YInTeS (R3m) by r2SCAN and r2SCAN+rVV10 => no 2.977, nc 3.197
Sr2BiAlS5 (Cmc21, no. 36) by r²SCAN => refractive index for light polarized along the a axis 2.529, n (E ∥ b) 2.405, nc 2.325